Simulation summary

formula, symmetry, method, result
LaIrSb₂, P4/nmm, PET-MAD-S 1.6 (machine-learned potential), unit-cell volume (Z = 2) 199.1 Å³
LaPdZnPb₂, I4̄m2, WC, unit-cell volume 241.2 Å³; number of formula units Z 2